F7GaRbSc (space group Amm2) was studied in SevenNet-l3i5+D3(BJ) (machine-learned potential), where its unit cell volume (20 atoms) equals 275.4 Å³. Within r²SCAN, Ge3Mo8Si3V2 (space group C2) is found to have a volume of the conventional unit cell of 457.1 Å³, a number of atoms in the cell of 32 and a volume per atom of 14.28 Å³. Within MACE-MPA-0 (machine-learned potential), La2SbTe3 (space group P4/nmm) is found to have a volume of the unit cell (Z = 2) of 383.4 Å³. Cu11Ni (space group P-6m2) was studied in PET-OMat-S (machine-learned potential), where its unit cell volume equals 140.4 Å³ and its number of formula units Z equals 1. Within GGA-PBE, F2Sn (space group Fm-3m) is found to have a conventional cell volume (12 atoms) of 208.1 Å³. Within r²SCAN+rVV10, USbS4 (space group P2/m) is found to have a cell volume (Z = 1) of 156.9 Å³. Within r²SCANh, Chevrel-phase MgMo3Se4 (space group P-1) is found to have a cell volume (Z = 2) of 332.6 Å³. Within r²SCAN+U, Ac2FeNiO6 (space group C2/m) is found to have a unit cell volume (Z = 2) of 246.0 Å³ and a volume per atom of 12.30 Å³. AlB8In2Ta (space group P6/mmm) was studied in r²SCAN, where its unit cell volume (12 atoms) equals 136.0 Å³. Ga3Ru2Y (space group P6/mmm) was studied in OFR2, where its conventional cell volume equals 100.1 Å³, its number of atoms in the cell equals 6 and its volume per atom equals 16.68 Å³. Ti2Pd2Au (space group Cmcm) was studied in GGA-PBEsol, where its volume of the unit cell (Z = 4) equals 310.8 Å³. CuNi9O10 (space group P-1) was studied in r²SCAN+U, where its cell volume V equals 183.6 Å³ and its number of atoms in the cell equals 20. Within GGA-PBEsol, spinel LiO4V2 is found to have a cell volume of 540.9 Å³ and a number of atoms in the cell of 56. Within r²SCAN, Mn2Pd9Zn (space group P4/mmm) is found to have a volume of the unit cell (Z = 1) of 176.9 Å³. Within r²SCAN, NbSi8VW2 (space group P4/mmm) is found to have a conventional cell volume of 162.0 Å³ and a number of atoms in the cell of 12. Ni3Pt (space group P63/mmc) was studied in GGA-PBE, where its conventional cell volume (8 atoms) equals 97.68 Å³. Within GGA-PBEsol, Cl6Na2PbSn (space group R3) is found to have a unit-cell volume (hexagonal axes, Z = 3) of 840.7 Å³ and a volume per atom of 28.02 Å³. Within HSE, CHf3N2Ti6 (space group C2/m) is found to have a cell volume (Z = 2) of 360.3 Å³. Within r²SCAN+rVV10, BaGeLi2Mg2Te2 (space group R-3m) is found to have a volume of the conventional unit cell (hexagonal axes) of 648.7 Å³ and a number of formula units Z of 3. Mo2RhTa3 (space group Cmmm) was studied in r²SCAN, where its volume of the conventional unit cell (12 atoms) equals 196.2 Å³. Th2S3-type O3Ti2 was studied in PET-OMAD-S (machine-learned potential), where its cell volume V equals 176.9 Å³ and its number of formula units Z equals 4. BaLa2ZnO5 (space group I4/mcm) was studied in HSEsol, where its unit cell volume (36 atoms) equals 534.2 Å³ and its volume per atom equals 14.84 Å³. CdHg2SnTe4 (space group Pmmm) was studied in GGA-PBEsol, where its unit-cell volume (8 atoms) equals 223.5 Å³. GeP (space group Cmc21) was studied in r²SCAN+rVV10, where its unit cell volume (48 atoms) equals 1056 Å³. Pb2ClF5 (space group I4mm) was studied in r²SCAN, where its cell volume V (16 atoms) equals 391.0 Å³. Within GFN1-xTB (tight binding), SnSi7 (space group R3m) is found to have a unit-cell volume (hexagonal axes) of 552.8 Å³ and a number of formula units Z of 3. Within r²SCAN, AsC2GaTi4 (space group P-6m2) is found to have a conventional cell volume of 107.7 Å³ and a number of atoms in the cell of 8. VW4GaB2 (space group I4/mcm) was studied in r²SCAN, where its volume of the conventional unit cell (Z = 4) equals 398.7 Å³ and its volume per atom equals 12.46 Å³. Within vdW-DF3-opt1, AlGaS4Sr (space group P4/nbm) is found to have a volume of the conventional unit cell (14 atoms) of 320.9 Å³. Cd6Nd2S9 (space group P31m) was studied in r²SCAN, where its cell volume (34 atoms) equals 900.0 Å³. Within PBE+D3(BJ), SSeSn (space group Imma) is found to have a unit cell volume of 605.6 Å³ and a number of atoms in the cell of 24. Within r²SCAN, Cr3NbHf2N6 (space group P3m1) is found to have a unit cell volume (12 atoms) of 122.2 Å³.